Computed values

Formula, Symmetry, Theory, Lowest optical phonon at the zone centre (negative if imaginary) [cm⁻¹]
MoFe4, I4/m, GGA-PBEsol, 189.0